formula, space group, theory, remark, result
FePt4Ni4, I4/mmm, DFT (PBEsol), -, density of states within about 0.2 eV of the Fermi level 0.948 states/eV per atom; spin polarisation near the Fermi level -26.73 %; shear modulus (Hill average) 104.6 GPa; Young's modulus (Hill average) 275.0 GPa; elastic constant C11 407.3 GPa; elastic constant C12 137.6 GPa
CsAuF₄, Immm, DFT (r2SCAN), -, vibrational free energy (50 K) 41 meV/atom; vibrational free energy (100 K) 35 meV/atom; vibrational free energy (200 K) 12 meV/atom; vibrational free energy (298 K) -19 meV/atom; vibrational free energy (600 K) -157 meV/atom; vibrational free energy (1000 K) -398 meV/atom
Ca₂AgCoN₂, Pmmm, DFT (r2SCAN), -, density 4.72 g/cm³
amorphous Hf65Ba35 oxynitride with 31% N, -, r2SCAN+rVV10, a learned potential made the glass; this method failed its lab check; its conductivities tend to be low, Allen-Feldman thermal conductivity (600 K) 0.642 W/(m K)
CaAg (010) on Li₂ZrF₆ (10-10), -, r2SCAN+rVV10, -, shortest distance across 2.33 Å; interface dipole 0.93 eV
Sc₃PdPt₂, P4/mmm, DFT (r2SCAN), -, unscreened plasma energy of free electrons 6.78 eV; lowest plasmon 2.63 eV; width of clear window above plasmon 0.00 eV; plasmonic quality −ε1/ε2 at 633 nm 0.88; sunlight absorbed by an opaque piece 35 %; daylight through a 10 nm film 55 %
Zr2InN, R3m, PET-OMAD-S (machine-learned potential), -, elastic constant C44 68.45 GPa; Poisson's ratio (Hill average) 0.265; longitudinal speed of sound in a polycrystal 5.425 km/s; transverse speed of sound in a polycrystal 3.067 km/s; elastic Debye temperature 394.5 K
SrFeSn₂Ge, I4mm, r2SCAN+rVV10, -, net moment 0.35 μB per atom